Compound & Symmetry & Case & Functional & Remark & Result \\
\hline
C18H15NO4 & P-1, no. 2 & - & r²SCAN+rVV10 & - & ΔE_hull 211 meV per atom; cohesive energy Ec 5.20 eV per atom; ρ 1.52 g/cm3 \\
CsH2NaPd & I4mm, no. 107 & under biaxial strain of +1.5% in the (001) plane & PBEsol & doubtful & ⟨ε∞⟩ 7.876; polarization-averaged long-wavelength refractive index 2.807 \\
YxSc1−xB2 (x = 0.75) & P6/mmm, no. 191 & random solid solution & r²SCAN & - & alloy formation energy relative to the end members 24.3 meV per atom; regular-solution coefficient of the mixing energy 0.389 eV per shared site; ρ 4.73 g/cm3; departure of the cell volume from Vegard's law (positive if larger) 0.4 % \\
K4Na2O15Si6 & C2/c, no. 15 & Tb(Na) defect, at the allowed chemical potentials that minimize its formation energy & r²SCAN with HSE06 band edges & further charges may be stable & E_f(q = +2, EF = E_VBM) -6.56 eV \\